{"compound": "Na2In2SiS6", "space_group": "I-42d", "method": "r2SCAN+rVV10", "magnetic moment [μB/formula unit]": 0.00}
{"compound": "Ca2ZrO4", "space_group": "Pbam", "method": "r2SCAN", "magnetic moment [μB/formula unit]": 0.00}
{"compound": "Li2CuMo2O8", "space_group": "P-1", "method": "PBE+U", "remark": "another spin order may be lower", "magnetic moment [μB/formula unit]": 1.00}
{"compound": "CuCr2SnO6", "space_group": "R3", "method": "BEEF-vdW", "remark": "another spin order may be lower", "magnetic moment [μB/formula unit]": 5.0}
{"compound": "C6H8Cl6Cu2N4", "space_group": "P-1", "method": "HSE06+D3(BJ)", "remark": "not the ground state", "magnetic moment [μB/formula unit]": 2.00}
{"compound": "Hg2CrGe2", "space_group": "Imm2", "method": "r2SCAN", "remark": "another spin order may be lower", "magnetic moment [μB/formula unit]": 3.97}
{"compound": "ZrTa2S6", "space_group": "P-31m", "method": "PBE", "magnetic moment [μB/formula unit]": 0.00}
{"compound": "NaMnSb", "space_group": "P4/nmm", "method": "HLE17", "magnetic moment [μB/formula unit]": 0.00}
{"compound": "Ba2YPaO6", "space_group": "R-3", "method": "r2SCAN+rVV10", "magnetic moment [μB/formula unit]": 0.00}
{"compound": "Na2PbNiO4", "space_group": "P2/c", "method": "r2SCAN+U", "magnetic moment [μB/formula unit]": 0.00}
{"compound": "TiTaS4", "space_group": "Cc", "method": "r2SCAN", "magnetic moment [μB/formula unit]": 0.00}
{"compound": "CdAlBiTe", "space_group": "R3m", "method": "r2SCAN+rVV10", "magnetic moment [μB/formula unit]": 0.00}
{"compound": "LaAuAl", "space_group": "P63/mmc", "method": "r2SCAN", "magnetic moment [μB/formula unit]": 0.00}
{"compound": "cinnabar (mercuric sulfide)", "method": "r2SCAN+D4", "magnetic moment [μB/formula unit]": 0.00}
{"compound": "Mg2VCr2O8", "space_group": "Cmce", "method": "r2SCAN", "remark": "another spin order may be lower", "magnetic moment [μB/formula unit]": 4.99}
{"compound": "InTaOBr4", "space_group": "P4", "method": "r2SCAN", "magnetic moment [μB/formula unit]": 0.00}
{"compound": "YMnPb", "space_group": "P63/mmc", "method": "rev-vdW-DF2", "remark": "another spin order may be lower", "magnetic moment [μB/formula unit]": 3.28}
{"compound": "Ag2HgSiO4", "space_group": "Fmm2", "method": "r2SCAN", "magnetic moment [μB/formula unit]": 0.00}
{"compound": "SrAg6Ge2", "space_group": "P4/mmm", "method": "r2SCAN", "magnetic moment [μB/formula unit]": 0.00}
{"compound": "potassium trichloronickelate(II)", "space_group": "P63/mmc", "method": "r2SCAN+U+rVV10", "magnetic moment [μB/formula unit]": 0.00}
{"compound": "HfW3C4", "space_group": "R3m", "method": "r2SCAN", "magnetic moment [μB/formula unit]": 0.00}
{"compound": "La2Au2In", "space_group": "P4/mbm", "method": "r2SCAN", "magnetic moment [μB/formula unit]": 0.00}
{"compound": "Ag5Ga", "space_group": "C2/m", "method": "r2SCAN+rVV10", "magnetic moment [μB/formula unit]": 0.00}
{"compound": "FePt3", "space_group": "I4/mmm", "method": "r2SCAN", "magnetic moment [μB/formula unit]": 4.29}